{"formula": "rhombohedral yttrium indium zirconium telluride (Y3In3ZrTe8)", "sg": "R-3m", "case": "temperature: 300 K", "xc": "r2SCAN+rVV10", "remark": "metallic, and in good metals electrons carry most of the heat; the lattice part leaves out scattering by electrons, so may be too high", "phonon thermal conductivity [W/(m·K)]": 1.1, "phonon thermal conductivity of the isotopically pure crystal [W/(m·K)]": 1.1, "κ_lat (grain size 100 nm) [W/(m·K)]": 0.92, "phonon thermal diffusivity Dph [mm²/s]": 0.92, "CV/V [MJ/(m³ K)]": 1.20, "heat-capacity-weighted anharmonic linewidth (% of frequency)": 2.6}
{"formula": "orthorhombic zinc iron gallium oxide (ZnFeGaO4)", "sg": "Imma", "case": "temperature: 600 K", "xc": "r2SCAN+U", "phonon thermal conductivity [W/(m·K)]": 9.1, "phonon thermal conductivity of the isotopically pure crystal [W/(m·K)]": 9.2, "κ_lat (grain size 100 nm) [W/(m·K)]": 5.4, "phonon thermal diffusivity Dph [mm²/s]": 2.5, "CV/V [MJ/(m³ K)]": 3.65, "heat-capacity-weighted anharmonic linewidth (% of frequency)": 3.9}
{"formula": "rhombohedral Sc7BCl12", "sg": "R3", "case": "temperature: 600 K", "xc": "r2SCAN", "phonon thermal conductivity [W/(m·K)]": 1.1, "phonon thermal conductivity of the isotopically pure crystal [W/(m·K)]": 1.2, "κ_lat (grain size 100 nm) [W/(m·K)]": 0.99, "phonon thermal diffusivity Dph [mm²/s]": 0.63, "CV/V [MJ/(m³ K)]": 1.83, "heat-capacity-weighted anharmonic linewidth (% of frequency)": 4.0}
{"formula": "triclinic calcium ruthenium oxide (CaRuO4)", "sg": "P-1", "case": "temperature: 300 K", "xc": "r2SCAN", "phonon thermal conductivity [W/(m·K)]": 3.0, "phonon thermal conductivity of the isotopically pure crystal [W/(m·K)]": 3.1, "κ_lat (grain size 100 nm) [W/(m·K)]": 2.5, "phonon thermal diffusivity Dph [mm²/s]": 1.2, "CV/V [MJ/(m³ K)]": 2.50, "heat-capacity-weighted anharmonic linewidth (% of frequency)": 2.9}
{"formula": "tetragonal CdZnGe2As4", "sg": "I-4", "case": "temperature: 300 K", "xc": "r2SCAN", "κL along a [W/(m·K)]": 10, "lattice thermal conductivity along the b axis [W/(m·K)]": 10, "lattice thermal conductivity κl in the c direction [W/(m·K)]": 10}
{"formula": "triclinic copper uranium oxide (CuU3O10)", "sg": "P-1", "case": "temperature: 600 K", "xc": "r2SCAN", "κL along a [W/(m·K)]": 2.2, "lattice thermal conductivity along the b axis [W/(m·K)]": 2.0, "lattice thermal conductivity κl in the c direction [W/(m·K)]": 2.4}
{"formula": "rhombohedral Ni2ScSbO6", "sg": "R3", "case": "temperature: 300 K", "xc": "r2SCAN+U", "κL along a [W/(m·K)]": 14, "lattice thermal conductivity along the b axis [W/(m·K)]": 14, "lattice thermal conductivity κl in the c direction [W/(m·K)]": 15}
{"formula": "tetragonal BeCdSi2As4", "sg": "I-4", "case": "temperature: 600 K", "xc": "r2SCAN", "phonon thermal conductivity [W/(m·K)]": 7.2, "phonon thermal conductivity of the isotopically pure crystal [W/(m·K)]": 7.3, "κ_lat (grain size 100 nm) [W/(m·K)]": 3.6, "phonon thermal diffusivity Dph [mm²/s]": 3.9, "CV/V [MJ/(m³ K)]": 1.87, "heat-capacity-weighted anharmonic linewidth (% of frequency)": 1.3}
{"formula": "orthorhombic cesium barium vanadium sulfide (CsBaVS4)", "sg": "Pnma", "case": "temperature: 300 K", "xc": "r2SCAN+rVV10", "κL along a [W/(m·K)]": 0.48, "lattice thermal conductivity along the b axis [W/(m·K)]": 0.67, "lattice thermal conductivity κl in the c direction [W/(m·K)]": 0.55}
{"formula": "rhombohedral gallium chromium hafnium selenide (GaCr3HfSe8)", "sg": "R3m", "case": "temperature: 300 K", "xc": "r2SCAN", "phonon thermal conductivity [W/(m·K)]": 6.5, "phonon thermal conductivity of the isotopically pure crystal [W/(m·K)]": 6.6, "κ_lat (grain size 100 nm) [W/(m·K)]": 2.8, "phonon thermal diffusivity Dph [mm²/s]": 3.8, "CV/V [MJ/(m³ K)]": 1.72, "heat-capacity-weighted anharmonic linewidth (% of frequency)": 0.72}
{"formula": "Nd4Cu2O7", "sg": "C2/m", "case": "at 300 K", "xc": "r2SCAN", "phonon thermal conductivity [W/(m·K)]": 2.9, "phonon thermal conductivity of the isotopically pure crystal [W/(m·K)]": 3.0, "κ_lat (grain size 100 nm) [W/(m·K)]": 2.4, "phonon thermal diffusivity Dph [mm²/s]": 1.3, "CV/V [MJ/(m³ K)]": 2.35, "heat-capacity-weighted anharmonic linewidth (% of frequency)": 5.3}
{"formula": "trigonal Yb3P6O6N8", "sg": "P-3", "case": "temperature: 300 K", "xc": "r2SCAN", "κL along a [W/(m·K)]": 1.8, "lattice thermal conductivity along the b axis [W/(m·K)]": 1.8, "lattice thermal conductivity κl in the c direction [W/(m·K)]": 0.64}